hexagonal AgCdN (space group P6_3/mmc) | DFT-PBE | cell volume V 99.47 Å³ | number of atoms in the cell 6
hexagonal Bi4ZnSi3O13 (space group P6_3) | DFT-r2SCAN | unit cell volume (Z = 2) 548.1 Å³
rhombohedral RuFeO3 (space group R3m) | PET-OMat-S (machine-learned potential) | unit-cell volume (hexagonal axes) 195.2 Å³ | number of atoms in the cell 15 | volume per atom 13.02 Å³
Bi3SbTe6 (space group R3m) | GFN1-xTB (tight binding) | volume of the conventional unit cell (hexagonal axes, 30 atoms) 905.4 Å³ | volume per atom 30.18 Å³
monoclinic Cd3HgSeS2Te (space group Cm) | Stillinger-Weber (force field) | cell volume V 442.5 Å³ | number of formula units Z 2
hexagonal Zr2PbN (space group P6_3/mmc) | r2SCAN+rVV10 | unit-cell volume (Z = 2) 141.8 Å³
cubic WCoCu4 (space group F-43m) | DFT-PBEsol | volume of the unit cell 282.8 Å³ | number of atoms in the cell 24
tetragonal FeCoNi6 (space group P4/mmm) | DFT-PBEsol | unit cell volume (8 atoms) 84.00 Å³
hcp Mg (space group P63/mmc) | DFT-r2SCAN | unit cell volume 44.79 Å³ | number of atoms in the cell 2
α-lithium aluminum oxide | DFT-PBEsol | unit cell volume (hexagonal axes) 96.62 Å³ | number of formula units Z 3 | volume per atom 8.051 Å³
Ba2La2O2SeS2 (space group C2/m) | DFT-HSE06 | unit cell volume (Z = 2) 490.7 Å³ | volume per atom 27.26 Å³
trigonal SrCd2As2 (space group P-3m1) | DFT-r2SCAN | volume of the conventional unit cell 129.3 Å³ | number of formula units Z 1
Tl4ScIn3Se8 (space group R-3m) | r2SCAN+rVV10 | unit cell volume (hexagonal axes) 1272 Å³ | number of formula units Z 3 | volume per atom 26.51 Å³
orthorhombic Cs4Ag2PBi (space group Amm2) | DFT-PBEsol | volume of the conventional unit cell (Z = 2) 606.8 Å³
Pd2SeS3 (space group P-3m1) | rVV10 | volume of the unit cell 228.2 Å³ | number of atoms in the cell 12
HgZnS2 (space group I-42d) | DFT-PBEsol | volume of the unit cell 352.0 Å³ | number of formula units Z 4